{"formula": "Ta2O3Br3", "sg": "Pmmm", "case": "gap: G0W0, wavelength: 589, thickness: 500", "xc": "r²SCAN with independent particles and G0W0's gap", "α at λ = 589 nm [per μm]": 0.00, "maximum theoretical power conversion efficiency (PCE) of a solar absorber layer 500 nm thick [%]": 6.3, "ion-clamped dielectric constant within the independent-particle approximation (IPA)": 3.86}